Computed values

| Formula | Space group | Case | Theory | Remark | Result |
|---|---|---|---|---|---|
| ordered Mg₀.₅Zn₀.₅Se | I4̄2d, tetragonal | Zn-site Tb, in the growth that favours it most | r²SCAN+rVV10 with HSE06 band edges | further charges may be stable | E_f(q = +1, EF = E_VBM) -0.52 eV; E_f(q = -1, EF = E_VBM) 5.33 eV |
| ordered MgTe₀.₅Se₀.₅ | I4̄2d, tetragonal | Mg-site Mn, in the growth that favours it most | r²SCAN+rVV10 with HSE06 band edges | further charges may be stable | E_f(q = -1, EF = E_VBM) 3.90 eV |
| aktashite (Cu₆Hg₃As₄S₁₂) | - | Cu-site vacancy, site 9b at 0.03 0.6 0, in the growth that favours it most | r²SCAN with HSE06 band edges | - | E_f(q = +1, EF = E_VBM) 0.91 eV; E_f(q = 0, EF = E_VBM) 0.61 eV; E_f(q = -1, EF = E_VBM) 0.65 eV |
| Ba₂LaAg₅S₆ | C2/m, monoclinic | S-site vacancy, site 4i at 0.41 0 0.26, in the growth that favours it most | r²SCAN with HSE06 band edges | further charges may be stable; From another starting structure this defect rearranged the whole cell, so a lower form exists, its energies are upper limits, and its levels may be wrong | E_f(q = +2, EF = E_VBM) 0.63 eV; E_f(q = +1, EF = E_VBM) 1.64 eV; E_f(q = 0, EF = E_VBM) 2.06 eV |
| ruthenium ditelluride | Pa3̄, cubic | Te-site Sb, in the growth that favours it most | r²SCAN with HSE06 band edges | - | E_f(q = 0, EF = E_VBM) 1.41 eV; E_f(q = -1, EF = E_VBM) 1.43 eV |
| Ag₂CdSnS₄ | I4̄2m, tetragonal | S-site F, in the growth that favours it most | r²SCAN+rVV10 with HSE06 band edges | - | E_f(q = +1, EF = E_VBM) 0.35 eV; E_f(q = -1, EF = E_VBM) 2.41 eV |
| KNdS₂ | R3̄m, rhombohedral | S-site F, in the growth that favours it most | r²SCAN+rVV10 with HSE06 band edges | - | E_f(q = +1, EF = E_VBM) -1.96 eV; E_f(q = 0, EF = E_VBM) 1.11 eV |
| ordered In₀.₇₅Al₀.₂₅P | P4̄3m, cubic | In-site Sn, in the growth that favours it most | r²SCAN with HSE06 band edges | - | E_f(q = +1, EF = E_VBM) -0.97 eV; E_f(q = 0, EF = E_VBM) 1.02 eV |
| BaAg₂MgV₂O₈ | P3̄, trigonal | O-site vacancy, site 6g at 0.09 0.33 0.68, in equilibrium with the phases into which the crystal would decompose | r²SCAN with HSE06 band edges | - | E_f(q = +2, EF = E_VBM) -1.15 eV; E_f(q = +1, EF = E_VBM) 1.23 eV; E_f(q = 0, EF = E_VBM) 3.66 eV; E_f(q = -1, EF = E_VBM) 7.17 eV |
| ordered MgGe₀.₅Si₀.₅N₂ | Pmn2₁, orthorhombic | Si-site vacancy, in the growth that favours it most | r²SCAN with HSE06 band edges | further charges may be stable | E_f(q = -2, EF = E_VBM) 12.49 eV; E_f(q = -3, EF = E_VBM) 15.40 eV; E_f(q = -4, EF = E_VBM) 19.15 eV |
| ilmenite-type ZnSnO3 | R-3 | Al on Zn's site, in the growth that favours it most | r²SCAN with HSE06 band edges | further charges may be stable | E_f(q = +1, EF = E_VBM) -2.50 eV; E_f(q = 0, EF = E_VBM) 0.84 eV |
| PrHo₃S₆ | P2₁/m, monoclinic | Ho antisite on the Pr site, in the growth that favours it most | r²SCAN with HSE06 band edges | - | E_f(q = +2, EF = E_VBM) 0.15 eV; E_f(q = +1, EF = E_VBM) 0.58 eV; E_f(q = 0, EF = E_VBM) 0.27 eV |
| Cu2HgSiTe3Se | Cm | Te vacancy, site 2a at 0.64 0 0.21, in the growth that favours it most | r²SCAN+rVV10 with HSE06 band edges | further charges may be stable | E_f(q = -1, EF = E_VBM) 2.06 eV; E_f(q = -2, EF = E_VBM) 3.07 eV |
| benitoite-type KMgP₃O₉ | - | Mg-site Li, in the growth that favours it most | r²SCAN with HSE06 band edges | further charges may be stable | E_f(q = 0, EF = E_VBM) 1.35 eV; E_f(q = -1, EF = E_VBM) 3.21 eV |
| aluminum selenide | Cc, monoclinic | Se self-interstitial, in the growth that favours it most | r²SCAN+rVV10 with HSE06 band edges | - | E_f(q = +2, EF = E_VBM) 0.51 eV; E_f(q = +1, EF = E_VBM) 1.02 eV; E_f(q = 0, EF = E_VBM) 1.33 eV; E_f(q = -1, EF = E_VBM) 4.15 eV; E_f(q = -2, EF = E_VBM) 6.26 eV |
| ordered CdSe₀.₅S₀.₅ | P3m1, trigonal | Se self-interstitial, in the growth that favours it most | r²SCAN+rVV10 with HSE06 band edges | - | E_f(q = +2, EF = E_VBM) 0.94 eV; E_f(q = +1, EF = E_VBM) 1.07 eV; E_f(q = 0, EF = E_VBM) 1.53 eV; E_f(q = -1, EF = E_VBM) 3.98 eV; E_f(q = -2, EF = E_VBM) 5.38 eV |